Computed values

| Compound | Symmetry | Functional | Vibrational entropy at 50 K [J/(mol K)] | Vibrational entropy at 100 K [J/(mol K)] | Vibrational entropy at 200 K [J/(mol K)] | Vibrational entropy at 298 K [J/(mol K)] | Vibrational entropy at 600 K [J/(mol K)] | Vibrational entropy at 1000 K [J/(mol K)] |
|---|---|---|---|---|---|---|---|---|
| BaMo3Se3 | P63/m | r2SCAN | 27.3 | 85.4 | 179.9 | 243.6 | 361.9 | 450.1 |